DFT results

r²SCAN predicts that a thin (110)-oriented layer of intermetallic YPtPdIn (about 12 Å thick, with Al for the outermost In) has an E_vac − EF of 3.45 eV.
HSE06 gives Ba3Sb2O8 (R-3m) (+1.2% biaxial strain in the (0001) plane) a V/N of 17.9 Å³/atom.
r2SCAN+rVV10 predicts that HgNbCl4 (mercury niobium chloride) (P4/mcc) has a computed band gap in the presence of spin-orbit coupling of 0.00 eV.
PBEsol gives the (110) surface of NbZnAlGe (I-4m2) a specific surface energy of 1.45 J m-2.